At the r2SCAN level, BiNb₆Sb in Pm-3, No. 200 shows a reflectance (450 nm) of 55 %, a reflectance (550 nm) of 59 %, a reflectance (633 nm) of 56 % and a reflectance (650 nm) of 56 %.
At the r²SCAN+rVV10 with HSE06 band edges level, Br on Se's site in cristobalite-like GeSe2 in I-42d (remark: further charges may be stable) shows an emission width at 300 K (hole capture at charge -1) of 0.42 eV.
At the r²SCAN + SOC level, β-Na₂S₂ shows a undoped conductivity over relaxation time (900 K) of 0.00049 ×10¹⁸ per Ω m s.
According to r²SCAN+rVV10, Zr₄Mg₃N₇ in Cmmm, No. 65 has a least plasma energy over polarisations of 0.39 eV, a ratio of the second-greatest to the greatest of the three principal plasma energies of 0.84, a share of sunlight that a flat surface absorbs of 66 %, a transmittance of daylight through a film 10 nm thick of 78 %, a plasmonic quality −ε1/ε2 at 1064 nm of 0.00 and a reflectance at 1064 nm of 48 %.
At the r²SCAN + SOC level, conduction electrons in InMg₂AgSe₄ in Cm, No. 8 (remark: The undoped crystal's own electrons and holes change the coefficient by 10 μV/K or more up to 10¹⁸ per cm³ at 900 K, and the second set's often at heavier doping and lower temperature too. Those values hang on the gap, and on giving electrons and holes the same relaxation time. r2SCAN usually makes a gap too narrow. HSE06 gives these bands a gap of 1.15 eV) shows a Seebeck coefficient at 900 K (doping 1e+18 per cm³) of -280 μV/K, a Seebeck coefficient at 900 K (doping 1e+19 per cm³) of -220 μV/K and a Seebeck coefficient at 900 K (doping 1e+20 per cm³) of -87 μV/K.
According to r²SCAN+rVV10, Ba₃Te₂Se in P-3m1, No. 164 has a hole mass (in the ab plane) of 0.70 m_e and a hole mass (along c) of 0.97 m_e.
At the r²SCAN+SOC level, GaCuPdHf (110) in F-43m, No. 216 (film thickness 6.6 Å) shows a work function of 4.3 eV.
At the r²SCAN with HSE06 band edges level, LiNaB₂N₂H₁₀ in P-1, No. 2 (remark: only lower bounds) shows a p type limit above valence band of 2.87 eV and a n type limit below conduction band of 0.94 eV.
According to r2SCAN, Ga₄InP₂Sb₃ in R3m, No. 160 (lattice fixed to that of InGa₄P₂As₃) has a density of states within about 0.2 eV of the Fermi level of 0.020 states/eV per atom.
According to RPBE, the (001) surface of Lu5Pd4Si6 in C2/m (slab: large) has an adsorption energy of C by RPBE of 2.57 eV.
According to r²SCAN+rVV10, SnCd₂SiAs₄ in I-42m, No. 121 has a calculated band gap of 0.0 eV.
At the r2SCAN level, antiperovskite PbCa₃O (111) (top layer half a layer of O, then Ca₃Pb, from the bulk band edges) shows a surface ionization energy of 3.4 eV.
At the DD-RSH-CAM level, interstitial Ag in LaAg3P2S8 in C2/c shows a transition level above valence band (+1/-1) of 2.64 eV and a transition level below conduction band (+1/-1) of 1.03 eV.
At the r2SCAN level, the (310) surface of Sc4HO3 in Pm-3m shows a surface energy of 1.2 J/m2.
At the r2SCAN level, Zn₃AcN₃ in P6₃/m, No. 176 shows an electrons per atom (filled shells, N 2p) of 4.5 and a band centre from the valence band top (filled shells, N 2p) of -2.78 eV.
According to r2SCAN, Ga₄ZnRh₃Sr₂ in P-4m2, No. 115 has an absorption of a small sphere in water (400 to 700 nm) of 23 μm²/μm³ and an absorption of a small sphere in water (700 to 1350 nm) of 5.0 μm²/μm³.
At the HSE06 level, ordered Ta₀.₈Nb₀.₂ in P-1, No. 2 shows a volume of 18 Å³/atom.
At the r2SCAN level, Ca₅P₈ in C2/m, No. 12 (evaluated at temperature T = 600 K) shows a lattice thermal conductivity within one 100 nm grain (a) of 1.9 W/(m K), a lattice thermal conductivity within one 100 nm grain (b) of 1.9 W/(m K) and a lattice thermal conductivity within one 100 nm grain (c) of 2.3 W/(m K).
At the r2SCAN level, UK₄O₅ in P-1, No. 2 shows a bulk modulus of 44 GPa.
According to r2SCAN, the (111) surface of CaCl2 in Pbcn has a surface energy of 0.3 J/m2.
At the rVV10 level, tetragonal GdC₂ shows a formation energy of -0.3 eV/atom. Measurements on GdC2 (I4/mmm) find a formation enthalpy of -25 kcal/mol, or -0.361 eV/atom (298 K).
At the r2SCAN level, Mo5Pt4 in I4/mmm shows a plasma frequency of 4.19 eV, a rms Fermi velocity of 3.63 ×10⁵ m/s, a resistivity times mean free path of 11.4 ×10⁻¹⁶ Ω m², a lowest plasma frequency of 4.12 eV, a highest plasma frequency of 4.33 eV and a resistivity times mean free path along best axis of 10.5 ×10⁻¹⁶ Ω m².
At the r2SCAN level, ordered MgIn₀.₅Ga₀.₅ in P4/mmm, No. 123 shows a states at the Fermi level of 0.36 per eV per atom.
At the G0W0+BSE level, NbTaLa₂O₈ in C2, No. 5 (remark: doubtful) shows a binding energy of the lowest direct exciton of 1.045 eV, an energy of the lowest bright exciton of 5.598 eV and a refractive index at 589 nm with excitons of 2.132.